Calculated properties

We ran r2SCAN+rVV10 on NaZnSb₂ in Pmmn, orthorhombic and found that its magnetic moment per formula unit is 0.00 μB.